Crystal, Functional, Result
RuO2 (100) (P42/mnm) on C (110) (Fd-3m), r²SCAN+rVV10, shortest distance across 1.35 Å
RuB2 (001) (Pmmn) on La2SiO5 (10-1) (P21/c), r²SCAN+rVV10, shortest distance across 2.06 Å; interface dipole 0.522 eV
Ba2Nb5O9 (001) (P4/mmm) on InSe (0001) (P-6m2), r²SCAN+rVV10, shortest distance across 3.11 Å; interface dipole -2.25 eV
Fm-3m TiN(100) on Fm-3m PbS(100), r²SCAN+rVV10, shortest distance across 2.74 Å; interface dipole -0.470 eV
W5Si3 (100) (I4/mcm) on PbS (100) (Fm-3m), r²SCAN+rVV10, shortest distance across 2.37 Å
SiO2 (01-11) (P3221) on Li2AgSb (110) (F-43m), r²SCAN+rVV10, shortest distance across 1.79 Å
P63/mmc Sr(0001) on R-3m Bi4Te3(10-14), r²SCAN+rVV10, shortest distance across 3.18 Å; interface dipole -1.57 eV
"Na (110) (Im-3m) on YPtSb (110) (F-43m), lattice match 2", r²SCAN+rVV10, shortest distance across 2.90 Å; interface dipole -0.704 eV